Simulation summary

Li2BeTeBr2 (P63mc) was studied in DFT-r2SCAN, where its unit cell volume equals 290.3 Å³ and its number of atoms in the cell equals 12.

La2AgSi (Fm-3m) was studied in BLYP, where its cell volume (Z = 4) equals 455.6 Å³.

BaTlO3 (Pm-3m) was studied in SCAN, where its volume of the unit cell (5 atoms) equals 78.56 Å³ and its volume per atom equals 15.71 Å³.

Within SevenNet-0 (machine-learned potential), La2Y2Ge2O (I4/mmm) is found to have a unit cell volume (Z = 2) of 346.3 Å³ and a volume per atom of 24.73 Å³.

Within r2SCAN+rVV10, cubic N2O4 (Im-3) is found to have a unit cell volume (36 atoms) of 438.8 Å³.

Within DFT-PBEsol, KICl2 (R-3m) is found to have a cell volume (hexagonal axes, Z = 3) of 376.4 Å³ and a volume per atom of 31.37 Å³.

spinel NiCo2S4 was studied in PET-OMat-S (machine-learned potential), where its unit-cell volume (56 atoms) equals 814.5 Å³.

MgO (Fm-3m) was studied in DFT (LDA), where its unit cell volume equals 73.36 Å³ and its number of formula units Z equals 4.

Pd5AgS (P4/mmm) was studied in DFT-PBEsol, where its volume of the conventional unit cell (Z = 1) equals 105.1 Å³.

Ti3MoWRh (I4/mmm) was studied in SG4, where its conventional cell volume (24 atoms) equals 362.3 Å³.

Ti4V3Ni5 (Amm2) was studied in DFT-r2SCAN, where its unit cell volume (24 atoms) equals 317.5 Å³ and its volume per atom equals 13.23 Å³.

Li16Cu3Ag4AuSb8 (P-4m2) was studied in r2SCAN+rVV10, where its unit cell volume equals 539.2 Å³, its number of formula units Z equals 1 and its volume per atom equals 16.85 Å³.

tetragonal ZrO2 was studied in r2SCAN+D3(BJ), where its cell volume V (6 atoms) equals 67.15 Å³.

Within LAK, Ge (P-62m) is found to have a volume of the unit cell of 180.1 Å³, a number of atoms in the cell of 9 and a volume per atom of 20.02 Å³.

Within revPBE+D3(BJ), wurtzite BN is found to have a unit-cell volume of 23.43 Å³ and a number of atoms in the cell of 4.

Within PET-OMAD-S (machine-learned potential), TaW2 (Fmmm) is found to have a cell volume (Z = 4) of 195.2 Å³.

Within DFT-r2SCAN, GdIn3Ga8F36 (P3) is found to have a unit cell volume (48 atoms) of 647.5 Å³ and a volume per atom of 13.49 Å³.

BaPt3Ag2 (P6/mmm) was studied in MACE-MPA-0 (machine-learned potential), where its volume of the conventional unit cell equals 124.6 Å³ and its number of atoms in the cell equals 6.

Within DFT-PBEsol, RuFeSi (Cmcm) is found to have a unit cell volume of 144.0 Å³, a number of formula units Z of 4 and a volume per atom of 12.00 Å³.

KAlSbH (R3m) was studied in DFT-r2SCAN, where its cell volume V (hexagonal axes, Z = 3) equals 314.1 Å³.

Within DFT-r2SCAN, Ir2MnGe (Fm-3m) is found to have a unit cell volume of 224.5 Å³ and a number of formula units Z of 4.

Within DFT-PBE, KMn2As2 (I4/mmm) (remark: not the ground state) is found to have a unit cell volume (Z = 2) of 207.8 Å³.

Within DFT-r2SCAN, Ga2NbPO8 (P-4) is found to have a conventional cell volume (Z = 1) of 215.5 Å³.

TiCo2Al2 (R3m) was studied in DFT-PBEsol, where its unit cell volume (hexagonal axes, 15 atoms) equals 195.0 Å³ and its volume per atom equals 13.00 Å³.

CdGa2O4 spinel was studied in DFT-PBEsol, where its unit-cell volume (Z = 8) equals 644.3 Å³.

Within DFT-r2SCAN, MgBi2O4 (C2/m) is found to have a volume of the conventional unit cell of 201.9 Å³, a number of formula units Z of 2 and a volume per atom of 14.42 Å³.

Within PBEsol+SOC, Sn3Pb (I-42d) is found to have a cell volume of 451.0 Å³, a number of formula units Z of 4 and a volume per atom of 28.19 Å³.

SnSi3C (R3m) was studied in DFT-PBEsol, where its volume of the unit cell (hexagonal axes, Z = 6) equals 548.2 Å³ and its volume per atom equals 18.27 Å³.

Within DFT-HSE06, K2TiF6 (P63mc) is found to have a unit cell volume of 284.8 Å³ and a number of formula units Z of 2.

HfSnPtTe6 (P3m1) was studied in rev-vdW-DF2, where its cell volume (Z = 1) equals 262.6 Å³.

SrRu2O6 (P-31m) was studied in vdW-DF3-opt1, where its unit cell volume (9 atoms) equals 120.3 Å³.

Tm2Y2Fe13B4 (Cmmm) was studied in DFT-PBE, where its cell volume equals 588.8 Å³ and its number of formula units Z equals 2.